Nb2BaO6 in #51 / DFT-r2SCAN / hole mass along the b-axis 1.2 m_e / c-axis hole effective mass 11 m_e
C5H6OS in #14 / r2SCAN+rVV10 / mh* (10° from c) 11 m_e / hole mass along the b-axis 15 m_e / hole mass 10° off the bc-plane normal 17 m_e
Cu2BiO4 in #88 / DFT-r2SCAN / basal-plane hole effective mass 4.0 m_e / c-axis hole effective mass 1.8 m_e
VInRbBr6 in #163 / r2SCAN+U+rVV10 / basal-plane hole effective mass 13 m_e
NaBa3Ir2O9 in P63/mmc / DFT-r2SCAN / basal-plane hole effective mass 3.1 m_e / c-axis hole effective mass 15 m_e
DyI2Cl in #12 / r2SCAN+rVV10 / hole effective mass at 3° from [101] 0.60 m_e / hole mass along the b-axis 2.0 m_e / hole effective mass at 5° from [10−1] 2.1 m_e
K3AlP2O8 in #12 / DFT-r2SCAN / hole effective mass at 18° from [10−1] 1.3 m_e / hole mass along the b-axis 1.7 m_e
AgYb3O6 in #2 / DFT-r2SCAN / effective mass of holes at 10° to the ac-plane normal 3.5 m_e / hole band mass in a direction inclined at 2° to [100] 4.4 m_e / hole mass 10° off the ab-plane normal 34 m_e
PrGeBO5 in P31 / DFT-r2SCAN / c-axis hole effective mass 1.1 m_e
Ca2SiO4 in P21/m / DFT-r2SCAN / hole mass along the b-axis 1.5 m_e / m*h (∥ [101]) 2.8 m_e